First-principles data

DFT (PBEsol) run on ordered Cd0.2Hg0.4Zn0.4S (I-4m2) finished: lowest zone-centre optic mode frequency (negative when imaginary) = 24.89 1/cm
r2SCAN meta-GGA run on NaAlSe2O8 (C2/m) finished: lowest zone-centre optic mode frequency (negative when imaginary) = 86.34 1/cm, mean clamped-ion dielectric constant = 2.727, long-wavelength refractive index n_∞ averaged over polarisation directions = 1.651
MACE-MPA-0 (machine-learned potential) run on TaCuAl4 (P4/mmm) finished: lowest zone-centre optic mode frequency (negative when imaginary) = 125.7 1/cm
r2SCAN meta-GGA run on ordered Mg0.25Zn0.75Te (P-4m2) finished: lowest zone-centre optic mode frequency (negative when imaginary) = 44.11 1/cm
DFT (PBEsol) run on LuCu4Au (F-43m) finished: lowest zone-centre optic mode frequency (negative when imaginary) = 94.48 1/cm
HISS run on Al3N2P (P3m1) finished: lowest zone-centre optic mode frequency (negative when imaginary) = 77.89 1/cm
HSE06 hybrid DFT run on La2TlTe (Cmcm) finished: lowest zone-centre optic mode frequency (negative when imaginary) = 34.39 1/cm
HSE06 hybrid DFT run on NiWS4 (P2/c) finished: lowest zone-centre optic mode frequency (negative when imaginary) = -86.59 1/cm